When Nb16Li15O48 in R3 is calculated with DFT-HSE06, the calculated bandgap energy is 0.00 eV.
When Pd3Ru3Ge2Si in P-6 is calculated with MS-PBEl, the calculated bandgap energy is 0.00 eV.
When In2Ga9Al in P4/mmm is calculated with DFT-r2SCAN, the calculated bandgap energy is 0.00 eV.
We ran DFT-HSE06 on AuLi3O2 in P4_2/mnm and found that its calculated bandgap energy is 3.78 eV.
When GdSiO in C2/m (-1% uniaxial strain along [11-20]) is calculated with r²SCANh, the calculated bandgap energy is 1.18 eV.
We ran DFT-HSE06 on CsTcBr6 in C2/m and found that its calculated bandgap energy is 0.00 eV.
When W2SO5 in P4mm (+0.5% biaxial strain in the (110) plane) is calculated with DFT-HSE06, the calculated bandgap energy is 1.65 eV.
We ran DFT-r2SCAN on Ba2NaO in Cmme and found that its calculated bandgap energy is 0.00 eV.
When C8H14MgN4O8 in P2_1/c is calculated with r²SCAN+rVV10, the calculated bandgap energy is 4.09 eV.
We ran DD-RSH-CAM on Mg2SeTe in R-3m (-0.5% uniaxial strain along [1-100]) and found that its calculated bandgap energy is 1.15 eV.
Experimentally, TaSrNO2 (perovskite, I4/mcm) has an optical gap of 2.1 eV (powder, 298 K, diffuse reflectance onset). We ran DFT-HSE06 on TaSrNO2 in Ima2 and found that its calculated bandgap energy is 1.79 eV.
We ran DFT-HSE06 on Pd6TiHf in P4/mmm (1 + 1 superlattice) and found that its calculated bandgap energy is 0.00 eV.